With DFT (r2SCAN), we obtain for Pt8YLaB2 in P6/mmm, no. 191 a unit cell volume (12 atoms) of 196.8 Å³.